First-principles data

B2 CoGa (#221), barium dissolved at low concentration
functional: r²SCAN
remark: it replaces Ga
solution enthalpy at the solid solubility limit: 6.77 eV
volume change ΔV: 19.6 Å³ per solute atom

anti-CdI2-type dititanium monoxide (#164), silicon dissolved at low concentration
functional: r²SCAN
remark: it replaces Ti
solution enthalpy at the solid solubility limit: 2.72 eV
volume change ΔV: 1.4 Å³ per solute atom

orthorhombic O8Ru3Ti (#71), bismuth dissolved at low concentration
functional: r²SCAN
remark: it replaces Ru
solution enthalpy at the solid solubility limit: 1.42 eV
volume change ΔV: 10.3 Å³ per solute atom

hexagonal BLuNi4 (#191), aluminum dissolved at low concentration
functional: r²SCAN
remark: it replaces Ni
solution enthalpy at the solid solubility limit: -0.31 eV
volume change ΔV: 3.8 Å³ per solute atom

YbAuIn (P-62m), dilute Si solute
functional: r²SCAN
remark: it replaces Au
solution enthalpy at the solid solubility limit: 0.17 eV
volume change ΔV: -3.3 Å³ per solute atom

antiperovskite Mn3NSn (#221), scandium dissolved at low concentration
functional: r²SCAN
remark: it replaces Mn
solution enthalpy at the solid solubility limit: 1.41 eV
volume change ΔV: 10.5 Å³ per solute atom

SrCuSn2 (Cmcm), dilute In solute
functional: r²SCAN
remark: it replaces Sn
solution enthalpy at the solid solubility limit: 0.07 eV
volume change ΔV: -0.7 Å³ per solute atom

manganese tetraboride (MnB4) (Pnnm, #58), dilute substitutional yttrium impurity at the manganese site
functional: r²SCAN
solution enthalpy at the solid solubility limit: 10.08 eV
volume change ΔV: 16.5 Å³ per solute atom

ε-Ag3Sn (Pmmn), dilute S solute
functional: r²SCAN
remark: it replaces Sn
solution enthalpy at the solid solubility limit: 1.26 eV
volume change ΔV: -4.1 Å³ per solute atom

gamma-Cu9Ga4, magnesium dissolved at low concentration
functional: r²SCAN
remark: it replaces Ga
solution enthalpy at the solid solubility limit: 0.31 eV
volume change ΔV: 2.8 Å³ per solute atom

laitakarite (Bi4Se3) (R-3m), dilute W solute
functional: r2SCAN+rVV10
remark: it replaces Bi
solution enthalpy at the solid solubility limit: 2.28 eV
volume change ΔV: -11.4 Å³ per solute atom
magnetic moment m of the solute: 1.7 μB

orthorhombic FePd2Se2 (#72), phosphorus dissolved at low concentration
functional: r²SCAN
remark: it replaces Se
solution enthalpy at the solid solubility limit: 0.87 eV
volume change ΔV: -3.9 Å³ per solute atom

trigonal chromium heminitride (#162), cobalt dissolved at low concentration
functional: r²SCAN
remark: it replaces Cr
solution enthalpy at the solid solubility limit: 0.84 eV
volume change ΔV: -0.6 Å³ per solute atom
magnetic moment m of the solute: 1.5 μB

Co2Si (Pnma), dilute Pt solute
functional: r²SCAN
remark: it replaces Co
solution enthalpy at the solid solubility limit: 0.48 eV
volume change ΔV: 6.9 Å³ per solute atom

B33 titanium nickelide, copper dissolved at low concentration
functional: r²SCAN
remark: it replaces Ni
solution enthalpy at the solid solubility limit: 0.25 eV
volume change ΔV: 2.1 Å³ per solute atom

D8m pentatungsten trisilicide, ruthenium dissolved at low concentration
functional: r²SCAN
remark: it replaces W
solution enthalpy at the solid solubility limit: 0.68 eV
volume change ΔV: -1.4 Å³ per solute atom